{"compound": "O4 Pu1 Y1", "space_group": "P4/mmm, tetragonal", "method": "DFT (r2SCAN)", "calculated Eg^dir [eV]": 0.76}
{"compound": "Mg6HgS7", "space_group": "R-3m", "method": "MACE-MPA-0 (machine-learned potential)", "minimum optical phonon frequency ω_min at the Γ point (imaginary modes negative) [1/cm]": -44.19}
{"compound": "LaScTa2O8", "space_group": "I-4", "method": "MACE-MPA-0 (machine-learned potential)", "ΔEf [eV per atom]": -3.30}
{"compound": "As2 F1 O10 Ta3", "space_group": "R3, rhombohedral", "method": "r²SCAN+rVV10", "density ρ [g cm⁻³]": 6.25, "energy of cohesion [eV per atom]": 6.30}
{"compound": "In4AlAs5", "space_group": "I-4m2", "system": "-2.4% uniaxial strain along [100]", "method": "DFT-PBEsol", "c-axis lattice parameter [Å]": 30.34, "density ρ [g cm⁻³]": 5.343, "nearest-neighbor distance averaged over all atoms [Å]": 2.573, "shortest As–neighbor distance in the first coordination shell [Å]": 2.476, "longest As bond length in the first coordination shell [Å]": 2.630, "mean lateral strain ε_lat [%]": 0.679}
{"compound": "Ga1 In1 Mg1 Te4", "space_group": "I4̄, tetragonal", "method": "r²SCAN+rVV10", "calculated Kane energy EP of the lowest direct interband transition [eV]": 3.48, "calculated optical absorption edge minus bandgap [eV]": 0.18}
{"compound": "Ga1 In2 P3", "space_group": "I4̄m2, tetragonal", "system": "(001) in-plane biaxial strain of -3%, no out-of-plane cell relaxation", "method": "DFT (r2SCAN)", "E(ε) − E(0) [meV per atom]": 23.75, "direction-averaged in-plane stress σip (positive for tension) [GPa]": -5.631}
{"compound": "Os2Ge3", "space_group": "Pbcn", "method": "r²SCAN+rVV10", "static dielectric constant κ": 58.3}
{"compound": "Ba1 F1 N1", "space_group": "C2/m, monoclinic", "method": "DFT (r2SCAN)", "ΔEf [eV per atom]": -2.38}
{"compound": "Mo1 Si1", "space_group": "Pnma, orthorhombic", "system": "without spin polarization", "method": "DFT (r2SCAN)", "density ρ [g cm⁻³]": 7.36, "energy of cohesion [eV per atom]": 5.49, "density of states at the Fermi level [per eV per atom]": 0.106}
{"compound": "Cs1 K2 P1", "space_group": "Fm3̄m, cubic", "method": "WC", "mean atomic volume [Å3/atom]": 32.6}
{"compound": "Al1 Ru1", "space_group": "P6̄m2, hexagonal", "system": "same cell size and shape as RuCu", "method": "PET-MAD-S 1.6 (machine-learned potential)", "remark": "without LO-TO splitting", "top zone-centre optical mode [1/cm]": 333}
{"compound": "HfONH", "space_group": "I4/m", "method": "r²SCAN+D4", "mean atomic volume [Å3/atom]": 12.2}
{"compound": "CoB2O4", "space_group": "I-4", "system": "double counting: following, kelvin: 600", "method": "PBEsol+DMFT at 600 K, paramagnetic", "calculated energy gap of the paramagnetic state from dynamical mean-field theory [eV]": 5.6, "largest long-time local moment (z component, paramagnetic DMFT) [Bohr magnetons]": 2.9, "largest instantaneous local magnetic moment along one axis from DMFT [Bohr magnetons]": 2.90}
{"compound": "BiSbS3", "space_group": "C2/m", "system": "sheet, 2 layers", "method": "r²SCAN+D3(BJ)", "remark": "doubtful: it includes the strain energy of another functional's geometry", "cleavage energy Ecl [J/m^2]": 0.29}
{"compound": "Cs2HfF6", "space_group": "P-3m1", "method": "r²SCAN+rVV10", "modulus of rigidity [GPa]": 15, "Young's modulus E [GPa]": 37}
{"compound": "H4 Li3 Pt3", "space_group": "Pmmm, orthorhombic", "method": "DFT (r2SCAN)", "phonon-limited resistivity at room temperature along the most conductive direction (r2SCAN) [μΩ-cm]": 1.79, "ρ_max/ρ_min over crystal directions in r2SCAN": 5.35, "electrical resistivity due to phonon scattering at 77 K, calculated with Ziman's formula and the r2SCAN functional [μΩ-cm]": 0.36, "temperature coefficient of resistivity (TCR) due to electron-phonon scattering at room temperature, calculated with r2SCAN [% per K]": 0.531, "Drude relaxation time at room temperature (r2SCAN) [fs]": 24.5, "unscreened plasma frequency ωp from the r²SCAN functional [eV]": 7.69}
{"compound": "F6 Ga1 Li1 Zn1", "space_group": "P3̄1c, trigonal", "method": "r²SCAN+U", "mean atomic volume [Å3/atom]": 10.3}
{"compound": "Ta1 W2", "space_group": "I4/mmm, tetragonal", "method": "PET-MAD-S 1.6 (machine-learned potential)", "minimum optical phonon frequency ω_min at the Γ point (imaginary modes negative) [1/cm]": 141.8}
{"compound": "InAl4P3As2", "space_group": "Imm2", "system": "(100) surface, 4.0 Å film", "method": "DFT (r2SCAN)", "remark": "doubtful: it includes the strain energy of another functional's geometry", "E_surf [J/m^2]": 0.72}
{"compound": "Ge1 Mn1 Te3", "space_group": "Cc, monoclinic", "method": "DFT (r2SCAN)", "maximum magnetic moment on an individual atom [Bohr magnetons]": 4.29, "net magnetization [T]": 0.00, "energy change from FM to the most stable non-FM ordering [meV per magnetic atom]": -41}
{"compound": "Bi5 Na2", "space_group": "P4/mbm, tetragonal", "method": "r²SCAN+rVV10", "net magnetization [μB per atom]": 0.00}
{"compound": "Mg1 Mn4 Se5", "space_group": "Cmcm, orthorhombic", "method": "hybrid DFT (HSE06)", "calculated Eg^dir [eV]": 2.48}
{"compound": "Ga4 S4 Si1", "space_group": "I4̄, tetragonal", "method": "DFT (r2SCAN)", "compression modulus [GPa]": 46}